DFT results

1. Fe11Ge5 [No. 123]: DFT-r2SCAN states at the Fermi level 0.39 per eV per atom
2. Al2MnCoBa2F14 [No. 15]: r2SCAN+U quadrupole coupling size (Co) 91.2 MHz, highest NQR line (Co) 19.4 MHz, field gradient Vzz (Mn) -5.99 ×10²¹ V/m², field gradient's asymmetry (Mn) 0.67, quadrupole coupling size (Mn) 47.8 MHz, highest NQR line (Mn) 13.3 MHz
3. Zn3Pt4Mg [No. 139], biaxially strained by +2.4% in the (100) plane: revTPSS theoretical band gap 0.00 eV
4. ZrSiO4 [No. 141], W_i migration, zircon-type, 2+ charge state, unpaired electrons: 2: DFT-HSE06 (remark: If the spin changes on the way, to 0 unpaired electrons, the barrier in r2SCAN could be as low as 0.99 eV; If the spin changes on the way, to 0 unpaired electrons, the barrier in HSE06 could be as low as 1.05 eV) migration barrier (along [0 0 1]) 1.17 eV
5. Ba3Ir4Sn4 [I-43m]: DFT-r2SCAN permittivity at 633 nm (ε1) 4.9, permittivity at 633 nm (ε2) 17
6. AlGaAg2S4 [No. 82], electron carriers: r2SCAN+SOC highest power factor over relaxation time (300 K) 1.9 ×10¹⁰ W/(m K² s), highest power factor over relaxation time (600 K) 5.1 ×10¹⁰ W/(m K² s), highest power factor over relaxation time (900 K) 9.1 ×10¹⁰ W/(m K² s)
7. chalcopyrite InAgSe2 [No. 122], r2SCAN+rVV10 optimized structure: TASK theoretical band gap 1.08 eV [experiment: band gap 1.18 eV]
8. Y2CsF7 [No. 65]: DFT-r2SCAN volume 17.7 Å³ per atom